crystal  space group  theory  result
SnAlCo₂Fe₈  No. 139  PET-OMat-S (machine-learned potential)  unit cell volume (Z = 2) 292.8 Å³
Al₃Cu  No. 166  EAM (force field)  unit cell volume (hexagonal axes) 186.4 Å³; number of formula units Z 3; volume per atom 15.53 Å³